C3 Ge1 Si8 in Pmm2
functional: r2SCAN+rVV10
electronic density of states near the Fermi level (within about 0.4 eV): 0.091 states/eV per atom

C1 Ge5 Si2 in P3m1, uniaxial strain ε = -1.5% along [11-20]
functional: TASK
electronic density of states near the Fermi level (within about 0.2 eV): 0.053 states/eV per atom

As2 Cd1 in I4_122, conduction electrons
functional: HSE06+SOC
Seebeck coefficient S at T = 900 K and doping concentration 1e+18 cm⁻³: -505 μV/K
Seebeck coefficient S at T = 900 K and doping concentration 1e+19 cm⁻³: -324 μV/K
Seebeck coefficient S at T = 900 K and doping concentration 1e+20 cm⁻³: -150 μV/K

Cu1 Hg1 Sb1 Se3 in Cc
functional: r2SCAN+rVV10
bulk modulus B: 35 GPa